{"compound": "(001)-oriented MnTiS4 surface", "space_group": "P2/m", "system": "terminated by 2 S, with MnTi beneath", "method": "r2SCAN+rVV10", "site-projected magnetic moment of the outermost Mn atoms [μ_B]": 2.92}
{"compound": "BiNiTeO6", "space_group": "P-31c", "system": "(10-12) surface, ending in 2 O over 2 O and NiTe", "method": "r²SCAN", "site-projected magnetic moment of the outermost Ni atoms [μ_B]": 0.82}
{"compound": "(110)-oriented full-Heusler Fe2CrSi surface", "system": "Fe2CrSi-terminated, with Fe2CrSi beneath", "method": "r²SCAN", "site-projected magnetic moment of the outermost Cr atoms [μ_B]": 2.68}
{"compound": "ScFeSi", "space_group": "Pnma", "system": "(001) surface, ending in half a plane of Si over half a plane of Fe, half a plane of Fe, half a plane of Si and Sc", "method": "r²SCAN", "site-projected magnetic moment of the outermost Fe atoms [μ_B]": 2.43}
{"compound": "(111)-oriented TiNb4 surface", "space_group": "Fmmm", "system": "Nb-terminated, with Nb and Ti beneath", "method": "r²SCAN", "site-projected magnetic moment of the outermost Ti atoms [μ_B]": 0.82}
{"compound": "(111)-oriented Eu2Rh5B4 surface", "space_group": "Fmmm", "system": "terminated by a half-occupied layer of Rh, with Eu beneath", "method": "r²SCAN", "site-projected magnetic moment of the outermost Eu atoms [μ_B]": 6.82}
{"compound": "CrNbO4", "space_group": "C2/m", "system": "(001) surface, ending in 2 O over Cr", "method": "r2SCAN+U", "site-projected magnetic moment of the outermost Cr atoms [μ_B]": 2.35}
{"compound": "(110)-oriented YCu2O4 surface", "space_group": "C2/c", "system": "terminated by a half-occupied layer of Cu, with YO beneath", "method": "r²SCAN", "site-projected magnetic moment of the outermost Cu atoms [μ_B]": 0.29}
{"compound": "(011)-oriented U3Ni4Si4 surface", "space_group": "Immm", "system": "terminated by a half-occupied layer of U, with Ni and Si beneath", "method": "r²SCAN", "site-projected magnetic moment of the outermost U atoms [μ_B]": 2.55}
{"compound": "(10-10)-oriented Ti5Ga3 surface", "space_group": "P63/mcm", "system": "Ga-terminated, with Ti beneath", "method": "r²SCAN", "site-projected magnetic moment of the outermost Ti atoms [μ_B]": 0.66}
{"compound": "ZrFe4P2", "space_group": "P42/mnm", "system": "(100) surface, ending in P over Fe", "method": "r²SCAN", "site-projected magnetic moment of the outermost Fe atoms [μ_B]": 3.01}
{"compound": "(010)-oriented double perovskite NiMnSc2O6 surface", "system": "O-terminated, with O and Sc beneath", "method": "r2SCAN+U", "site-projected magnetic moment of the outermost Mn atoms [μ_B]": 2.57, "site-projected magnetic moment of the outermost Ni atoms [μ_B]": 1.62}
{"compound": "(100)-oriented η-W6Fe6C surface", "system": "terminated by a half-occupied layer of Fe, with 2 Fe and W beneath", "method": "r²SCAN", "site-projected magnetic moment of the outermost Fe atoms [μ_B]": 2.92}